Calculated properties

## rhombohedral NaScO2(0001) deposited on hexagonal BN(0001)
r²SCAN+rVV10 with HSE06 band edges results
valence offset (film less substrate): 3.04 eV
conduction offset (film less substrate): 3.31 eV

## Ti3Sn7O20 in Cmmm, electrons
HSE06 with spin–orbit coupling results
Seebeck coefficient at 900 K (doping 1e+18 per cm³): -713 μV/K
Seebeck coefficient at 900 K (doping 1e+19 per cm³): -515 μV/K
Seebeck coefficient at 900 K (doping 1e+20 per cm³): -318 μV/K
Seebeck coefficient at 900 K (doping 1e+21 per cm³): -133 μV/K

## ordered Ba2SiTe2.5Se1.5 in P1, hole carriers
HSE06 with spin–orbit coupling results
highest power factor over relaxation time (300 K): 3.8 ×10¹⁰ W/(m K² s)
highest power factor over relaxation time (600 K): 10 ×10¹⁰ W/(m K² s)
highest power factor over relaxation time (900 K): 15 ×10¹⁰ W/(m K² s)

## WMoSeS3 in P3m1
DFT-HSE06 results
electronic permittivity: 11.1
refractive index: 3.34
birefringence: 1.383
reflectance below the gap: 0.291
electronic polarisability: 20.7 Å³ per formula unit

## Pt2Zn3Sn2 intermetallic in P6_3/mmc
DFT-r2SCAN results
states at the Fermi level: 0.25 per eV per atom

## La2Sc4Si3O2 in I4/mmm
DFT-r2SCAN results
resistivity times mean free path along worst axis: 64.9 ×10⁻¹⁶ Ω m²
spin polarisation of current: 31 %

## tantalum chromium ruthenium boride Ta2CrRu5B2 in P4/mbm
DFT-r2SCAN results
bulk modulus: 285 GPa

## P-phase copper(I) tetrathiomolybdate
r²SCAN+rVV10 results
electron density of states mass: 2.0 m_e
effective density of conduction states at 300 K: 7.3e+19 per cm³
distance to the next conduction band: 0.25 eV
hole mass: 1.2 m_e
hole density of states mass: 2.0 m_e
effective density of valence states at 300 K: 7e+19 per cm³

## C14 LaOs2
r²SCAN+D3 results
net magnetic moment: 0.00 μB per atom

## cobalt titanium sulfide Co2TiS4 in P-3m1
DFT-r2SCAN results
bulk modulus: 32 GPa

## Co2P in Fm-3m
DFT-HSE06 results
bulk modulus: 258 GPa

## TlCaSeI in R3m
r²SCAN+rVV10 results
energy above hull: 79 meV/atom
cohesive energy: 3.63 eV/atom
density: 5.59 g/cm³
formation energy with spin-orbit coupling: -1.410 eV/atom